Computed values

According to r2SCAN+rVV10 with HSE06 band edges, a N substitutional on Te in Cd₄TeSe₃ (R3m, No. 160) (growth conditions most conducive to defect formation) has a midgap formation energy of 2.49 eV.
At the r2SCAN+rVV10 with HSE06 band edges level, interstitial H in BaHgSe₂ (barium mercury selenide) (Pmc2₁, No. 26) (growth conditions most conducive to defect formation) shows a midgap formation energy of 0.99 eV.
According to r2SCAN+rVV10 with HSE06 band edges, a C vacancy in C₄H₆N₈S₂ (P2₁/c, No. 14) (4e (0.4, 0.07, 0.14), μi from equilibrium with the host's decomposition phases) has a midgap formation energy of 0.67 eV.
At the r2SCAN with HSE06 band edges level, Si on B's site in Ba2Ca(BO3)2 (C2/m) (in the growth that favours it most) shows a midgap formation energy of 1.61 eV.
At the r2SCAN with HSE06 band edges level, a La substitutional on Ca in CaAu₂O₄ (calcium gold oxide) (I4₁/a, No. 88) (μi fixed by the host's decomposition phases) (remark: further charges may be stable) shows a midgap formation energy of -0.05 eV.
According to r2SCAN with HSE06 band edges, interstitial Cu in Cu3PSe3S (Cm) (in the growth that favours it most) has a midgap formation energy of 1.35 eV.
At the r2SCAN+rVV10 with HSE06 band edges level, interstitial H in Cu₂MgSiTe₃S (Cm, No. 8) (growth conditions most conducive to defect formation) shows a midgap formation energy of 1.23 eV.
According to r2SCAN+rVV10 with HSE06 band edges, a Zn-on-Sr antisite defect in Sr₂ZnP₂ (strontium zinc phosphide) (Ibam, No. 72) (growth conditions most conducive to defect formation) (remark: further charges may be stable) has a midgap formation energy of 1.60 eV.
At the r2SCAN+rVV10 with HSE06 band edges level, a S substitutional on As in Sr₃SnAs₄ (strontium tin arsenide) (Pnma, No. 62) (Wyckoff 4c, x = 0.18, y = 0.25, z = 0.79, in the chemical potential limit that most favors the defect) (remark: further charges may be stable) shows a midgap formation energy of 0.87 eV.
At the r2SCAN with HSE06 band edges level, a Si substitutional on Ga in CaGa₂S₄ (calcium gallium sulfide) (Fddd, No. 70) (Wyckoff position 32h (0.12, 0.26, 0.75), at the chemical potential limit most favourable to the defect) shows a midgap formation energy of 0.29 eV.
At the r2SCAN+rVV10 with HSE06 band edges level, In vacancy in Bi4In2S9 (P-3c1) (in the growth that favours it most) shows a midgap formation energy of 0.62 eV.
According to r2SCAN with HSE06 band edges, a Sr vacancy in Sr₂(NO₃)(OH)₃ (P6̄2m, No. 189) (μi fixed by the host's decomposition phases) has a midgap formation energy of 3.42 eV.
According to r2SCAN+rVV10 with HSE06 band edges, a Te-on-Cd antisite defect in MgCdTe₂ (magnesium cadmium telluride) (Cm, No. 8) (Wyckoff 2a (0.75, 0, 0.25), at the chemical potential limit that most favors the defect) has a midgap formation energy of 1.75 eV.
According to r2SCAN with HSE06 band edges, a Mg vacancy in MgSc₂Se₄ spinel (growth conditions most conducive to defect formation) has a midgap formation energy of 0.65 eV.
At the r2SCAN with HSE06 band edges level, a Nd substitutional on Ca in Ca₄NiO₆ (calcium nickel oxide) (R3̄c, No. 167) (18e (0.37, 0, 0.25), μi from equilibrium with the host's decomposition phases) (remark: further charges may be stable) shows a midgap formation energy of 0.09 eV.
At the r2SCAN+rVV10 with HSE06 band edges level, a Te-on-Cd antisite defect in Ag₂CdSiTe₄ (I4̄2m, No. 121) (growth conditions most conducive to defect formation) shows a midgap formation energy of 0.93 eV.
According to r2SCAN with HSE06 band edges, a Mg self-interstitial in β-Mg₂P₂O₇ (C2/m, No. 12) (growth conditions most conducive to defect formation) (remark: further charges may be stable) has a midgap formation energy of 2.80 eV.
At the r2SCAN with HSE06 band edges level, an O vacancy in RbLiMoO₄ (rubidium lithium molybdenum oxide) (Cc, No. 9) (Wyckoff 4a (0.12, 0.06, 0.78), at the chemical potential limit that most favors the defect) shows a midgap formation energy of 1.87 eV.
According to r2SCAN with HSE06 band edges, interstitial As in Ba3(AsO4)2 (R-3m) (in the growth that favours it most) has a midgap formation energy of 4.16 eV.
At the r2SCAN with HSE06 band edges level, an As substitutional on S in AgCu₂PS₄ (I4̄2m, No. 121) (growth conditions most conducive to defect formation) shows a midgap formation energy of 0.96 eV.
At the r2SCAN with HSE06 band edges level, a Zn-on-K antisite defect in K₂Zn(H₂P₂O₇)₂·2H₂O (P1̄, No. 2) (growth conditions most conducive to defect formation) shows a midgap formation energy of 2.36 eV.
At the r2SCAN+rVV10 with HSE06 band edges level, Bi vacancy in Y3Au3Bi4 (I-43d) (in the growth that favours it most) shows a midgap formation energy of 2.16 eV.
According to r2SCAN+rVV10 with HSE06 band edges, O vacancy in Se2O5 (P21/c) (site 4e at 0.21 0.61 0.88, in equilibrium with the phases into which the crystal would decompose) (remark: From another starting structure this defect rearranged the whole cell, so a lower form exists, its energies are upper limits, and its levels may be wrong) has a midgap formation energy of 0.10 eV.
According to r2SCAN+rVV10 with HSE06 band edges, a Sb-on-Ge antisite defect in Ba₂GeSb₄S₁₀ (P4₂/mbc, No. 135) (growth conditions most conducive to defect formation) has a midgap formation energy of 0.72 eV.